Computed values

With r²SCAN+rVV10, we obtain for As<sub>2</sub>RbSe<sub>4</sub> (#2) an electron band mass of 0.65 m_0.
With HSE06 hybrid DFT, we obtain for UCu2P2O10 (C2/m) (remark: doubtful) an electron band mass of 2.86 m_0.
With r2SCAN meta-GGA, we obtain for HfNa<sub>2</sub>S<sub>3</sub> (#12) an electron band mass of 0.77 m_0.
With r²SCAN+rVV10, we obtain for Tl3YSb2S6 (C2/m) an electron band mass of 0.24 m_0.
With r²SCAN+rVV10, we obtain for Li<sub>2</sub>RbSb (#59) an electron band mass of 0.29 m_0.
Calculations on Cs<sub>3</sub>InO<sub>6</sub>Tl<sub>2</sub> (#12) with DFT-LDA yield an electron band mass of 0.28 m_0.
Calculations on Ga<sub>2</sub>GeMgO<sub>6</sub> (#146) with rSCAN yield an electron band mass of 0.29 m_0.
With r²SCAN+rVV10, we obtain for CdSe (I4/m) an electron band mass of 0.16 m_0. As measured, CdSe (P63mc) has an electron mass of 0.13 m_e (at Γ).